At the GGA-PBEsol level, SrTi2SnO6 (Fm-3m) shows a unit cell volume of 472.2 Å³ and a number of formula units Z of 4. According to vdW-DF2, Pd<sub>2</sub>Sr<sub>2</sub>SbAs (C2/m, No. 12) has a unit cell volume of 672.6 Å³ and a number of formula units Z of 4. At the r²SCAN level, SnLaNaSe<sub>4</sub> (P2<sub>1</sub>, No. 4) shows a unit cell volume of 440.2 Å³, a number of formula units Z of 2 and a volume per atom of 31.44 Å³. According to r²SCAN, Co<sub>2</sub>SbO<sub>6</sub> (P-31m, No. 162) has a unit cell volume (9 atoms) of 84.60 Å³ and a volume per atom of 9.400 Å³. At the r²SCAN level, Hg<sub>2</sub>HF<sub>5</sub> (Cmcm, No. 63) shows a unit cell volume (32 atoms) of 573.4 Å³ and a volume per atom of 17.92 Å³. According to WC, Sn<sub>3</sub>As<sub>4</sub> (P-43m, No. 215) has a unit cell volume of 189.0 Å³ and a number of atoms in the cell of 7. According to GGA-PBE, PbCsClI<sub>2</sub> (Pmmm, No. 47) has a unit cell volume of 227.8 Å³ and a number of formula units Z of 1. According to HSE, In<sub>4</sub>MgAgLa (P4/mmm, No. 123) has a unit cell volume (7 atoms) of 178.7 Å³. At the GGA-PBEsol level, O3-TiNaO<sub>2</sub> shows a unit cell volume (hexagonal axes) of 124.5 Å³ and a number of atoms in the cell of 12. At the GGA-PBE level, Ni<sub>3</sub>IrGe<sub>2</sub>Si<sub>2</sub> (Pm, No. 6) shows a unit cell volume of 109.2 Å³, a number of formula units Z of 1 and a volume per atom of 13.66 Å³. According to r²SCAN, Pd<sub>2</sub>Mn (Immm, No. 71) (remark: not the ground state) has a unit cell volume (6 atoms) of 90.30 Å³. At the GGA-PBE level, In<sub>3</sub>PAs<sub>2</sub> (Imm2, No. 44) shows a unit cell volume (Z = 2) of 345.0 Å³ and a volume per atom of 28.75 Å³. According to r²SCAN, UDyO<sub>4</sub> (I4<sub>1</sub>/amd, No. 141) has a unit cell volume (Z = 4) of 302.6 Å³. According to r²SCAN, AlSrSbTe<sub>4</sub> (P6<sub>3</sub>mc, No. 186) has a unit cell volume of 497.8 Å³ and a number of formula units Z of 2. According to r²SCAN+D3(BJ), Ta<sub>2</sub>PdS<sub>4</sub>TeSe (Cm, No. 8) has a unit cell volume (Z = 2) of 380.3 Å³. At the PET-OMAD-S (machine-learned potential) level, AlGa<sub>2</sub>As<sub>3</sub> (I-4m2, No. 119) shows a unit cell volume (Z = 2) of 273.6 Å³. According to r²SCAN, NaZn<sub>3</sub>C<sub>4</sub>O<sub>12</sub> (R32, No. 155) has a unit cell volume (hexagonal axes) of 610.2 Å³ and a number of formula units Z of 3. According to r²SCAN, K<sub>2</sub>As<sub>4</sub>S<sub>7</sub> (C2/c, No. 15) has a unit cell volume (52 atoms) of 1343 Å³. According to PET-OMAD-S (machine-learned potential), ordered Mg<sub>0.5</sub>Cd<sub>0.5</sub>S (R-3m, No. 166) has a unit cell volume (hexagonal axes) of 284.5 Å³ and a number of atoms in the cell of 12. At the PBE+D3(BJ) level, ZrHfSe<sub>2</sub>Te<sub>2</sub> (P2/m, No. 10) shows a unit cell volume of 158.9 Å³, a number of formula units Z of 1 and a volume per atom of 26.49 Å³. At the MACE-MPA-0 (machine-learned potential) level, MgBaSi (Pnma, No. 62) shows a unit cell volume of 337.4 Å³ and a number of formula units Z of 4. According to GGA-PBEsol, RuHf<sub>3</sub> (Pm-3n, No. 223) has a unit cell volume (8 atoms) of 149.2 Å³ and a volume per atom of 18.65 Å³. According to HSEsol, NaCl-type calcium monoselenide has a unit cell volume (Z = 4) of 203.5 Å³ and a volume per atom of 25.44 Å³. At the r²SCAN+rVV10 level, AlCuNiTi (P6<sub>3</sub>mc, No. 186) shows a unit cell volume of 106.7 Å³ and a number of formula units Z of 2. According to DFT-LDA, Pb<sub>4</sub>SSe<sub>3</sub> (R3m, No. 160) has a unit cell volume (hexagonal axes) of 821.6 Å³, a number of formula units Z of 3 and a volume per atom of 34.23 Å³. At the SevenNet-0 (machine-learned potential) level, DyMn2O6 (P-31m) (remark: not the ground state) shows a unit cell volume of 105.5 Å³ and a number of formula units Z of 1. According to PET-OMat-S (machine-learned potential), NiPd<sub>2</sub>IrSi<sub>4</sub> (Pm, No. 6) has a unit cell volume of 113.9 Å³, a number of formula units Z of 1 and a volume per atom of 14.24 Å³. At the GFN1-xTB (tight binding) level, NbTi<sub>3</sub>C<sub>2</sub>N<sub>2</sub> (R-3m, No. 166) shows a unit cell volume (hexagonal axes, 24 atoms) of 218.5 Å³ and a volume per atom of 9.105 Å³. According to r²SCAN+rVV10, ZnRhY (Pnma, No. 62) has a unit cell volume (12 atoms) of 221.4 Å³. At the r²SCAN level, Na2SiTeO6 (R3) shows a unit cell volume (hexagonal axes) of 341.1 Å³ and a number of atoms in the cell of 30. At the DFT-LDA level, ZrTiO4 (R-3m) shows a unit cell volume (hexagonal axes) of 175.9 Å³ and a number of atoms in the cell of 18. According to r²SCAN, Sc<sub>16</sub>PbSi<sub>15</sub>O<sub>56</sub> (R-3m, No. 166) has a unit cell volume (hexagonal axes, 264 atoms) of 2460 Å³.